Formula	Symmetry	Theory	Remark	Formation energy [eV/atom]
Co4PtNiAl2	Cmmm	DFT (LDA)	doubtful: it includes the strain energy of another functional's geometry	-0.32
MnSe3TlV	Cmcm	DFT-r2SCAN	-	-0.80
N3W2	Cm	DFT-r2SCAN	-	-0.56
In31PdS32	Cm	DFT-r2SCAN	-	-0.67